First-principles data

Task: estimate the HSEsol result for NaAgGa2Te4 [I-4].
Answer: volume 31.4 Å³ per atom